Simulation summary

Q: What does LDA give for RhPt$_{2}$Ga$_{2}$ (P$\bar{3}$m1, No. 164)?
A: The unit cell volume (5 atoms) is 75.14 Å³.

Q: What does r2SCAN+rVV10 give for BaMg4Hg5 (P4/mmm)?
A: The unit cell volume is 226.3 Å³ and the number of atoms in the cell is 10.

Task: estimate the mBEEF result for MgZnO$_{2}$ (Pmmn, No. 59).
Answer: unit cell volume 77.10 Å³, number of formula units Z 2 and volume per atom 9.637 Å³

Q: What does r2SCAN give for InGeO (P2/m, No. 10)?
A: The unit cell volume is 229.4 Å³, the number of atoms in the cell is 12 and the volume per atom is 19.12 Å³.